First-principles data

crystal, symmetry, method, result
TiMg, P-6m2, GGA-PBE, unit cell volume (2 atoms) 38.53 Å³
CdAg₂GeSe₄, C2, GGA-PBEsol, unit cell volume 411.3 Å³; number of formula units Z 2
B2 AlIr, -, r²SCAN, unit cell volume 26.76 Å³; number of atoms in the cell 2; volume per atom 13.38 Å³
Ag₃Pt, Pm-3m, EAM (force field), unit cell volume 63.72 Å³; number of formula units Z 1; volume per atom 15.93 Å³
Ni₄GeSi₃, R3, GGA-PBE, unit cell volume (hexagonal axes) 287.5 Å³; number of formula units Z 3
MgHf5N6, C2/m, GGA-PBEsol, unit cell volume 267.5 Å³; number of formula units Z 2
Cd₂OTe, Pnma, r²SCAN, unit cell volume (Z = 4) 362.7 Å³
Bi₂Sr₄O, I4mm, r²SCAN, unit cell volume 445.0 Å³; number of formula units Z 2
Fe₂RhOsLa₄Si₈, Cm, GGA-PBEsol, unit cell volume 579.3 Å³; number of atoms in the cell 32
CeB4, P4/mbm, GGA-PBEsol, unit cell volume 205.4 Å³; number of atoms in the cell 20
ScZrCo10, Pmmm, r²SCAN, unit cell volume (12 atoms) 155.3 Å³; volume per atom 12.94 Å³
HgAg₁₂S₆, R-3, HSE, "unit cell volume (hexagonal axes, Z = 3) 1237 Å³"
Ba₄SO₃, P-43m, MACE-MPA-0 (machine-learned potential), unit cell volume 242.5 Å³; number of atoms in the cell 8; volume per atom 30.31 Å³
elemental selenium (Se), R-3, PET-OMat-S+D3(BJ) (machine-learned potential), unit cell volume (hexagonal axes) 465.9 Å³; number of atoms in the cell 18
Au₁₀CaSr, Pmmm, r²SCAN, unit cell volume 251.8 Å³; number of formula units Z 1
anhydrous lithium hydroxide (LiOH), P4/nmm, r2SCAN+rVV10, unit cell volume 51.24 Å³; number of formula units Z 2
simple cubic germanium, Pm-3m, TPSS, unit cell volume 18.36 Å³; number of atoms in the cell 1
Au₂Li₃K₇, Amm2, r²SCAN, unit cell volume (24 atoms) 1205 Å³
Nb₂Ti₃C₂N₃, Imm2, r²SCAN, unit cell volume (Z = 2) 205.6 Å³
Mn₂MgF₆, C2/m, r²SCAN, unit cell volume 443.9 Å³; number of formula units Z 4
SnBeAg₂Te₄, I-42m, r2SCAN+rVV10, unit cell volume (Z = 2) 477.0 Å³; volume per atom 29.81 Å³
Ba3CoTa2O9, P-3m1, r²SCAN, unit cell volume 204.6 Å³; number of formula units Z 1
hexagonal Pd2Ge, P-62m, MACE-MPA-0 (machine-learned potential), unit cell volume 139.3 Å³; number of formula units Z 3; volume per atom 15.47 Å³
ZnZr₅Sb₂, Cmcm, r2SCAN+rVV10, unit cell volume (Z = 4) 689.6 Å³
Cu₃V₄LuO₁₂, Im-3, SevenNet-0 (machine-learned potential), unit cell volume 404.1 Å³; number of atoms in the cell 40
Sn₂PtPdS₆, Cm, rev-vdW-DF2, unit cell volume 468.8 Å³; number of formula units Z 2
Ni₄Ti₃, I4/mmm, PET-OMat-S (machine-learned potential), unit cell volume (Z = 2) 183.5 Å³
SnCu₂Sb, P-6m2, TM, unit cell volume (4 atoms) 73.53 Å³
digallium pentatelluride (Ga₂Te₅), I4/m, GGA-PBEsol, unit cell volume (14 atoms) 422.3 Å³; volume per atom 30.17 Å³
Ge₈SSe₅Te₂, Pm, rev-vdW-DF2, unit cell volume 390.2 Å³; number of formula units Z 1
InZnLiSe₃, P1, r2SCAN+D3(BJ)-ATM, unit cell volume (6 atoms) 147.7 Å³
AgBPb, P6₃/mmc, GGA-PBEsol, unit cell volume (Z = 2) 112.3 Å³